First-principles data

Q: What does r2SCAN meta-GGA give for amorphous W59Mo31B10 (remark: a learned potential made the glass; some cells are partly ordered; not converged)?
A: The thermopower S at T = 300 K is 1.2 μV/K.